Calculated properties

| compound | symmetry | theory | remark | result |
|---|---|---|---|---|
| monoclinic CoPtGeSi | P21 | PET-OMat-S (machine-learned potential) | - | volume of the conventional unit cell (8 atoms) 110.4 Å³ |
| orthorhombic Mg2SnO4 | Pbam | r²SCAN | - | unit cell volume (Z = 2) 155.3 Å³ |
| PbLa2Ti4O12 | I4/mmm | HSE06 | - | unit-cell volume (Z = 2) 468.2 Å³; volume per atom 12.32 Å³ |
| monoclinic LaAlSeS | Pm | BEEF-vdW | - | volume of the conventional unit cell (4 atoms) 97.16 Å³ |
| CsH4IF4 | I-4 | PBE | - | cell volume (Z = 2) 463.4 Å³ |
| rhombohedral ZnCN2 | R-3m | PET-OMat-S (machine-learned potential) | - | cell volume (hexagonal axes) 132.3 Å³; number of atoms in the cell 12 |
| monoclinic Ni2V2O7 | C2/c | r²SCAN | not the ground state | unit cell volume (44 atoms) 573.8 Å³; volume per atom 13.04 Å³ |
| Bi4TeSe | P-3m1 | PBE | - | unit cell volume (12 atoms) 406.1 Å³; volume per atom 33.84 Å³ |
| B2AsSb | P-4m2 | HSE06 | - | unit cell volume 62.67 Å³; number of atoms in the cell 4 |
| monoclinic PdNiSi2 | P21 | LDA | - | cell volume 98.85 Å³; number of atoms in the cell 8 |
| cubic MgHfCo4 | F-43m | r²SCAN | - | unit-cell volume 319.4 Å³; number of atoms in the cell 24; volume per atom 13.31 Å³ |
| trigonal BiSeI | P3m1 | r2SCAN+rVV10 | - | unit cell volume (6 atoms) 208.0 Å³ |